Simulation summary

According to SOGGA, Mo4Ni (space group #69) has a volume of the conventional unit cell of 285.7 Å³ and a number of formula units Z of 4. At the r²SCAN level, As2CdCs2K2 (space group #166) shows a cell volume (hexagonal axes) of 918.9 Å³ and a number of atoms in the cell of 21. According to PBEsol, CK4O6Zr (space group #44) has a unit-cell volume of 420.7 Å³ and a number of atoms in the cell of 24. At the r2SCAN-L level, MoPt4V (space group #47) shows a cell volume of 90.36 Å³, a number of atoms in the cell of 6 and a volume per atom of 15.06 Å³. At the r²SCAN level, AlCHfTa (space group #186) shows a volume of the conventional unit cell of 122.1 Å³ and a number of atoms in the cell of 8. At the PBEsol level, BaCCdF2O3 (space group #176) shows a conventional cell volume of 210.8 Å³ and a number of atoms in the cell of 16. At the r²SCAN level, spinel MnO4V2 shows a volume of the unit cell (56 atoms) of 607.6 Å³. At the LDA+U level, Cu2O2Sr (space group #141) shows a volume of the conventional unit cell (Z = 4) of 272.3 Å³. According to TPSS, Nb4CN3 (space group Pmm2) has a unit cell volume (16 atoms) of 173.2 Å³ and a volume per atom of 10.82 Å³. At the r²SCAN level, GdO4Pd2 (space group #88) shows a conventional cell volume of 338.0 Å³ and a number of atoms in the cell of 28. At the PET-OMat-S+D3(BJ) (machine-learned potential) level, SC16 AlAs shows a unit-cell volume (16 atoms) of 332.9 Å³. According to r²SCAN, Co4GaPt4 (space group #139) has a cell volume V of 240.8 Å³, a number of formula units Z of 2 and a volume per atom of 13.38 Å³. At the PBE level, TiAl3-type Ga3Ta shows a cell volume of 129.2 Å³ and a number of formula units Z of 2. According to r²SCAN, ordered Sc0.5In0.5N (space group #123) has a cell volume V of 48.48 Å³, a number of atoms in the cell of 4 and a volume per atom of 12.12 Å³. At the r²SCAN level, N4Sc2W (space group #74) shows a unit cell volume of 693.8 Å³ and a number of formula units Z of 8. At the r²SCAN level, Mo6Ta (space group #139) shows a volume of the unit cell (14 atoms) of 222.9 Å³ and a volume per atom of 15.92 Å³. According to PBEsol, GdKSe2 (space group #166) has a cell volume (hexagonal axes, 12 atoms) of 344.9 Å³ and a volume per atom of 28.74 Å³. At the r2SCAN+rVV10 level, HgCdIn4Se8 (space group F-43m) shows a conventional cell volume of 1481 Å³ and a number of formula units Z of 4. At the r2SCAN+rVV10 level, LiO2RbSn (space group #12) shows a unit cell volume (20 atoms) of 385.6 Å³. At the r²SCAN level, N5Y4Zr (space group #87) shows a volume of the unit cell of 280.0 Å³ and a number of formula units Z of 2. According to rev-vdW-DF2, CuAlPBr (space group R3m) has a volume of the conventional unit cell (hexagonal axes, 12 atoms) of 249.0 Å³. At the optB88-vdW level, Sc2Si3 (space group #44) shows a unit-cell volume of 182.5 Å³ and a number of atoms in the cell of 10. At the PBEsol level, ZrHfTiGeO8 (space group Pm) shows a conventional cell volume (12 atoms) of 219.4 Å³ and a volume per atom of 18.28 Å³. At the HSE06 level, SrRuP (space group P4/nmm) shows a volume of the conventional unit cell (6 atoms) of 145.6 Å³. According to PBEsol, ordered In0.5Al0.5N (space group #156) has a volume of the unit cell (4 atoms) of 51.59 Å³. At the AM05 level, 3R-AlCuO2 shows a cell volume V (hexagonal axes, Z = 3) of 120.1 Å³. At the LDA level, Br4I2Rb2Ti (space group #12) shows a volume of the unit cell of 550.7 Å³ and a number of formula units Z of 2. According to PBEsol, HgPb2Sn2Te5 (space group #44) has a cell volume of 622.1 Å³, a number of formula units Z of 2 and a volume per atom of 31.11 Å³. According to PBEsol, tetragonal O3SrTi has a conventional cell volume (20 atoms) of 236.1 Å³. At the PBE level, TbRhZn (space group Pnma) shows a volume of the conventional unit cell (Z = 4) of 229.8 Å³ and a volume per atom of 19.15 Å³. According to LAK, C2LuNi (space group #38) has a unit cell volume of 94.08 Å³, a number of formula units Z of 2 and a volume per atom of 11.76 Å³. At the MS-PBEl level, Cr4Ru (space group #87) shows a unit cell volume (10 atoms) of 117.4 Å³.